compound; symmetry; theory; ω_max(Γ) with LO–TO splitting [cm-1]; greatest of the three principal refractive indices
O4VZn2; Imma, no. 74; r²SCAN+U, with HSE06's ε∞; 786; 2.25